DFT results

* SrCaSi (Pnma): r2SCAN meta-GGA magnitude of e²qQ/h at the Ca site 0.820 MHz, frequency of the uppermost Ca NQR line 0.174 MHz, electric field gradient (EFG) Vzz at silicon nuclei -0.47 ×10²¹ V/m², asymmetry parameter η of the Si EFG tensor 0.84
* monoclinic CaTiF5 (C2/c): r2SCAN meta-GGA E_f -3.9 eV per atom
* orthorhombic KCN (Pmmn): SCAN0 theoretical bandgap 8.0 eV
* rhombohedral Co2Pd3 (R-3m): r2SCAN meta-GGA G 68 GPa, Young's modulus 182 GPa
* monoclinic Rb2(HTe)(SeH) (Pm): r²SCAN+rVV10 conduction-band effective mass 0.50 m₀
* non-crystalline 66Al2O3·22.6Ta2O5·11.3TiO2: r²SCAN+rVV10 (remark: a learned potential made the glass) mass density 4.888 g/cm³, Young's modulus 135.350 GPa, avg. CN of cations 4.995, average bond length d_avg 1.870 Å, energy of formation from the elements -3.160 eV per atom
* orthorhombic LiSrBi (Pnma): G0W0@r²SCAN, with spin-orbit coupling where it matters, averaged at 300 K, over all directions avg. mh* at the G0W0 level 0.209 m₀
* orthorhombic RhSn2 (Cmce), T/K = 600: r2SCAN meta-GGA size of cubic forces relative to harmonic forces in per cent for classical thermal motion 28, percentage contribution of four-phonon processes to the scattering of heat-carrying phonons 11, off-diagonal contribution to lattice thermal conductivity in percent 14
* cubic MnCo2 (Fd-3m): DFT (PBEsol) bulk modulus B 181 GPa
* HfPdIn2 (P4/mmm): DFT (PBEsol) E_f -0.4 eV per atom
* monoclinic Ba2Mg(PO4)2 (P21/c): r2SCAN meta-GGA energy above the hull (EAH) 4 meV/atom, cohesive energy of the solid 5.77 eV per atom, ρ 4.26 g/cm³
* Y3Pd2Ag (Cmmm): r2SCAN meta-GGA real part of the dielectric function at 633 nm -5.1, optical dielectric constant (imaginary part, 633 nm) 9.4
* tetragonal BaMg2Au2 (I4/mmm): PET-MAD-S 1.6 (machine-learned potential) (remark: without LO-TO splitting) maximum zone-center phonon frequency (no LO-TO splitting) 247 cm-1
* triclinic CoGaGeO5 (P-1): r²SCAN+U ρ 5.83 g/cm³, decomposition energy ΔEd (compound minus competing phases) 44 meV/atom
* monoclinic Li3Cu4CrO8 (C2/m): r²SCAN+U copper 3d density of states at the Fermi energy per eV per copper atom 0.14, chromium 3d density of states at the Fermi energy per eV per chromium atom 1.02, oxygen 2p density of states at the Fermi energy per eV per oxygen atom 0.21
* monoclinic KNa2In3Cl6 (C2/m): HSE06 hybrid DFT theoretical bandgap 3.4 eV